r2SCAN+U run on iron(III) tantalate (Pbcn, No. 60), T/K = 300 finished: median mean free path of heat carriers = 30 nm, median heat-carrier speed = 2.9 km s⁻¹, median relaxation time of heat-carrying phonons = 10 ps
r2SCAN+rVV10 run on Cd2PI (I-42d, No. 122) finished: pressure dependence of the mean index of refraction d⟨n⟩/dP = 8.72 10⁻³ per GPa, maximum stress-optic coefficient = 72.1 per TPa, maximum M_2 (longitudinal acoustic mode) = 14.62 10⁻¹⁵ s³/kg, max. Brillouin FOM (n⁷p²/ρv) = 325.4 10⁻⁹ m² s/kg
r2SCAN meta-GGA run on Li5US5 (C2/m) finished: average Bader volume of Li = 4.0 Å^3, average Bader volume of U = 17.8 Å^3, average Bader volume of S = 34.9 Å^3
r2SCAN+rVV10 shifted to the HSE06 gap run on ZnScInSe3 (P21/m, No. 11) finished: long-wavelength refractive index = 2.85, optical dielectric constant = 8.12, 589 nm refractive index = 3.25, long-wavelength birefringence = 0.065, birefringence at a wavelength of 589 nm = 0.076, direct absorption onset at α = 1 μm⁻¹ = 2.30 eV
r2SCAN meta-GGA run on MgAu5Bi (P4/mmm, No. 123) finished: perceptual lightness L* = 89, CIELAB a* (+ red, − green) = 0.00, color parameter b* = 7, metric chroma C*_ab = 7
r2SCAN meta-GGA run on Sc6MnRh5 (Immm, No. 71) finished: magnetization = 0.24 T, spin polarization P at the Fermi energy = 50 %
DFT (PBEsol) run on La3Ga2 (I4/mmm, No. 139) finished: softest optical mode frequency at q = 0 (negative if unstable) = 46.27 1/cm
r2SCAN meta-GGA run on FeZn5 (Cm) finished: average volume per atom = 13.5 Å^3/atom
r2SCAN meta-GGA run on Ir2Zn6Ga (C2/m, No. 12) finished: EFG V_zz (Ga) = 13.1 ×10²¹ V/m², EFG asymmetry parameter η at the Ga site = 0.40, Ga NQCC (absolute value) = 54.1 MHz, highest nuclear quadrupole resonance frequency of gallium = 27.7 MHz
CCSD(T) embedded in RPA+ run on tetragonal strontium titanate, N hopping between interstitial positions, triply positive (remark: this method missed its lab check) finished: migration energy barrier E_m within the (0 0 1) plane = 0.39 eV
r2SCAN with HSE06 band edges run on aluminum nitride (P42/mnm, No. 136), substitutional Ti on the Al site (TiAl) finished: zero-phonon line for hole capture in charge state 0 = 3.69 eV, d_FC (hole capture, initial charge state 0) = 0.86 eV, ⟨ħω⟩ (h⁺ capture, initial q = 0) = 80 meV, lower limit on the Huang–Rhys factor for hole capture by a center of charge 0 = 10.7, ΔE_b (classical, nonradiative hole capture, q = 0) = 2.33 eV, PL peak position for radiative hole capture by the 0 charge state = 2.83 eV
r2SCAN with HSE06 band edges run on ZrNi2Ga/BeTe(001) interface (remark: this method failed its lab check) finished: barrier height Φ_Bn = 1.91 eV, barrier height Φ_Bp = 0.50 eV
r2SCAN+rVV10 run on half-Heusler YbPdBi finished: log-log slope of magnetic moment versus volume = -0.81, incompressibility K = 77.4 GPa
r2SCAN+rVV10 run on RbScSnBr6 (P312) finished: energy above hull (E_hull) = 43 meV/atom, E_coh per atom = 3.51 eV per atom, mass density = 3.68 g/cm3, DFT+SOC formation energy = -1.568 eV per atom
r2SCAN+U run on Ca2MnNbO6 (P21/m) finished: E(VB) − E(VB−1) in the spin channel of the valence-band maximum = 0.01 eV
r2SCAN meta-GGA run on LuBiO3 (R3c, No. 161) finished: mass density = 9.41 g/cm3, signed distance to the hull of all other phases (positive above) = 42 meV/atom, E_coh per atom = 5.56 eV per atom